{"formula": "Bi2Cs2O12RbTa3", "sg": "Cm", "xc": "r²SCAN+rVV10", "energy of formation [eV/atom]": -2.42}
{"formula": "Cl6LiPuSn", "sg": "P-31c", "xc": "r²SCAN+U", "energy of formation [eV/atom]": -1.88}
{"formula": "MoSe4Zr", "sg": "Pmmn", "xc": "PET-MAD-S 1.6 (machine-learned potential)", "remark": "doubtful: it includes the strain energy of another functional's geometry", "energy of formation [eV/atom]": -1.00}
{"formula": "Rh3Pt", "sg": "I4/mmm", "xc": "WC", "energy of formation [eV/atom]": -0.02}